Calculated properties

AgBrCl6 in R-3 by r2SCAN+rVV10 -> electric field gradient Vzz at the Cl site 31.91 10²¹ V/m², EFG asymmetry parameter η at Cl 0.22, NQR frequency ν(³⁵Cl) 31.78 MHz, ³⁵Cl NQCC 63.04 MHz